Computed values

r²SCAN run on C₇H₅Br₂NO₂ (#2) finished: r2SCAN E_g w/o SOC = 2.87 eV
r2SCAN with HSE06 band edges run on AuSbO₃ (#12), interstitial hydrogen, in equilibrium with the phases into which the crystal would decompose (remark: further charges may be stable; The perfect crystal gains by a distortion that a defect or a carrier set off in another calculation, so it is probably unstable at 0 K, and these numbers are for the undistorted form) finished: E_f(q = +1, E_F = E_VBM) = 0.93 eV
r2SCAN+rVV10 run on AgHg2AlTe4 (I-42m), at 300 K finished: median heat-carrier MFP = 15 nm, median phonon group velocity (heat-carrying modes) = 1.4 km/s, median phonon lifetime (heat-carrying modes) = 12 ps
HSE06 run on Na₂PbCoO₄ (#82) finished: theoretical minimum vertical gap between the valence and conduction bands = 1.22 eV, theoretical energy gap including spin-orbit interaction = 0.88 eV
HSE06 run on CdGa₂S₃Se (#1) finished: average volume per atom = 23.9 Å³/atom
r²SCAN run on CrNiPt (#44) finished: NN Cr–Ni separation = 2.60 Å, NN Cr–Pt separation = 2.60 Å
r2SCAN+rVV10 shifted to the HSE06 gap run on Li₂BaSnSe₄ (#121) finished: long-wavelength limit of the optical refractive index n_∞ = 2.34, ε_inf = 5.45, n(589 nm) = 2.49, long-wavelength Δn = 0.042, double refraction for 589 nm light = 0.059, threshold energy for direct absorption of 1 per micrometer = 3.36 eV
optB88-vdW run on CdHg₃Zn₂S₆ (#156), neutral sulfur-on-mercury antisite defect (site 3 of 3), 36-atom cell, from the pure elements (remark: doubtful: it includes the strain energy of another functional's geometry) finished: E_form = 1.72 eV
r²SCAN run on Zr2.5Ti2.5Si3 (P63/mcm), random alloy finished: mixing enthalpy = 50.9 meV per atom, enthalpic interaction parameter = 0.326 eV per shared site, mass density = 5.15 g/cc, volume in excess of the Vegard's law prediction = 0.9 %
r²SCAN run on Ti₃Ta₃Ir₂ (#155) finished: C11 = 338 GPa, C12 = 154 GPa, C13 = 169 GPa, C33 = 322 GPa, C44 = 111 GPa, C14 = 22.6 GPa
r²SCAN run on Ni2Ge (Pnma) finished: mass density = 9.10 g/cc, decomposition energy (negative if stable) = 3 meV per atom, crystal binding energy relative to isolated atoms = 4.65 eV atom⁻¹, D(E_F) = 0.51 per eV per atom
HSE06 run on BaCa₂MgO (#123), on the lattice of BaSr2MgO finished: lowest ω_opt(Γ) (< 0 if imaginary) = -143.7 cm^-1
SevenNet-0 (machine-learned potential) run on PbHg₃Te₄ (#121) finished: Voigt–Reuss–Hill shear modulus = 6.68 GPa, isotropic Young's modulus in the Voigt–Reuss–Hill (VRH) scheme = 18.69 GPa, elastic tensor component C11 = 36.31 GPa, elastic tensor component C12 = 27.63 GPa, elastic tensor component C13 = 28.51 GPa, elastic tensor component C33 = 36.81 GPa
vdW-DF3-opt1 run on RhNiAl₂ (#123) finished: DOS near E_F (about ±0.2 eV) = 0.419 states/eV per atom, average Fermi velocity = 4.829 10⁵ m/s, polarization-averaged intraband plasma energy = 5.317 eV, unscreened plasma energy in the basal plane = 5.370 eV, Drude plasma energy ħω_p along the c axis = 5.210 eV, directionally averaged resistivity–mean free path product = 11.09 10⁻¹⁶ Ω m²
GGA-PBEsol run on KHf2N3 (P-3m1) finished: lowest ω_opt(Γ) (< 0 if imaginary) = 70.44 cm^-1, average electronic part of the relative permittivity = 7.384, lattice thermal conductivity at 300 K, averaged over x, y and z = 15.42 W m⁻¹ K⁻¹, in-plane (⊥ c) lattice thermal conductivity at 300 K = 21.09 W m⁻¹ K⁻¹, phonon thermal conductivity along the c-axis at 300 K = 4.079 W m⁻¹ K⁻¹, direction-averaged lattice contribution to the thermal conductivity at 300 K with every element isotopically pure = 15.90 W m⁻¹ K⁻¹
HSE06 run on Mg3Zn4S7 (R3m) finished: theoretical min. direct gap = 3.535 eV
r²SCAN run on Mg₃Pd₄Bi (#166) finished: K_0 = 102 GPa
r²SCAN run on CrNiRh₂ (#123) finished: saturation magnetization = 0.17 T, P(E_F) = 55 %
r2SCAN shifted to the HSE06 gap + SOC run on TlSrYCl6 (P-31c) finished: long-wavelength limit of the optical refractive index n_∞ = 1.74, ε_inf = 3.02, n(589 nm) = 1.77, long-wavelength Δn = 0.024, double refraction for 589 nm light = 0.025, V-number = 31
r²SCAN run on BaAl₂GeS₆ (#1), at 600 K finished: 50% thermal conductivity accumulation frequency = 39 cm^-1, 90% thermal conductivity accumulation frequency = 228 cm^-1
DD-RSH-CAM run on CaSiN₂ (#61), interstitial hydrogen finished: (+1/−1) transition level above the valence band = 3.36 eV, (+1/−1) transition level below the conduction band = 2.09 eV
r2SCAN + SOC run on Fe₅Rh₄Pt (#123) finished: MCA constant = -4.08 MJ/m³, magnetic anisotropy energy (MAE) = -0.69 meV per magnetic atom
r2SCAN + SOC run on Cs3YSb2 (Ibam) finished: VB spin splitting = 0.00 meV, valence-band spin-splitting constant = 0.00 eV Å, spin splitting Δ_CB = 0.00 meV, conduction-band spin-splitting constant α = 0.00 eV Å
r²SCAN run on Y2Pd2Al (Immm) finished: hyperbolic window width = 0.00 eV, average imaginary part of the interband relative permittivity (800–2500 nm) = 35